- BaRhPt2In4 in No. 166: r2SCAN (remark: metallic, and in good metals electrons carry most of the heat) bulk over shear modulus 2.35, longitudinal sound speed 3.35 km/s, transverse sound speed 1.75 km/s, mean sound speed 1.95 km/s, Debye temperature 204 K, minimum lattice thermal conductivity 0.47 W/(m K)
- BaMnV2O8 in No. 12: r²SCAN+U shear modulus 35.6 GPa, Young's modulus 88.9 GPa, Poisson ratio 0.25, density 4.01 g/cm³, hydrostatic bulk modulus 49.7 GPa, universal anisotropy index 1.0
- BaCaAg2As2 in No. 164: r²SCAN+rVV10 shifted to the HSE06 gap refractive index at 589 nm (across c) 4.20, refractive index at 589 nm (along c) 3.96
- Y2TeS in No. 166: PBEsol lattice constant a 4.030 Å, lattice constant c 20.53 Å, density 5.822 g/cm³, mean distance to the nearest neighbour 2.805 Å
- CsTiAt3 in No. 194: r²SCAN+rVV10 shifted to the HSE06 gap refractive index at long wavelengths 2.08, electronic permittivity 4.33, refractive index at 589 nm 2.17, birefringence at long wavelengths 0.053, birefringence at 589 nm 0.067, onset of direct absorption at 1 per μm 2.53 eV
- K2NiF4-type Ba2ZrS4: HSE06 + spin-orbit coupling undoped conductivity over relaxation time (900 K) 0.0040 ×10¹⁸ per Ω m s
- Sc2MgAu6 in No. 12: r2SCAN field gradient Vzz (Sc) -1.02 ×10²¹ V/m², field gradient's asymmetry (Sc) 0.16, quadrupole coupling size (Sc) 5.45 MHz, highest NQR line (Sc) 1.17 MHz, field gradient Vzz (Mg) -0.36 ×10²¹ V/m², field gradient's asymmetry (Mg) 0.86
- non-crystalline Si0.68Mg0.32O0.7N0.65: r²SCAN+rVV10 (remark: a learned potential made the glass) harmonic heat capacity (100 K) 0.226 J/(g K), harmonic heat capacity (150 K) 0.393 J/(g K), harmonic heat capacity (200 K) 0.538 J/(g K), harmonic heat capacity (250 K) 0.659 J/(g K), harmonic heat capacity (300 K) 0.758 J/(g K), harmonic heat capacity (400 K) 0.903 J/(g K)
- Ti3V3C in No. 227: r2SCAN elastic constant (C11) 212 GPa, elastic constant (C12) 131 GPa, elastic constant (C44) 59.0 GPa
- HfxCr1−xSe2 (x = 0.762) in No. 164, random alloy: r²SCAN+rVV10 volume 24.0 Å³ per atom
- Pb3Zn2Te5 in No. 119: PET-MAD-S 1.6 (machine-learned potential) lowest optical phonon at the zone centre (negative if imaginary) -29.40 cm⁻¹
- AgCuGeSe3 in No. 9, electrons: r²SCAN + spin-orbit coupling (remark: The undoped crystal's own electrons and holes change the coefficient by 10 μV/K or more up to 10¹⁸ per cm³ at 300 K, up to 10¹⁹ at 600 K and up to 10²⁰ at 900 K, and the second set's often at heavier doping and lower temperature too. Those values hang on the gap, and on giving electrons and holes the same relaxation time. r2SCAN usually makes a gap too narrow. HSE06 gives these bands a gap of 0.41 eV) highest power factor over relaxation time (with a coefficient of at least 100 microvolt per K, 300 K) 1.1 ×10¹⁰ W/(m K² s), highest power factor over relaxation time (with a coefficient of at least 100 microvolt per K, 600 K) 14 ×10¹⁰ W/(m K² s)